Calculated properties

PBEsol+DMFT gives CsCl-type CoGa (at 9 GPa) an electronic heat capacity coefficient γ of 3.376 mJ/(mol K²).
PBEsol+DMFT predicts that Co₂Ir₆Ni [Fmmm, no. 69] has an electronic heat capacity coefficient γ of 54.981 mJ/(mol K²).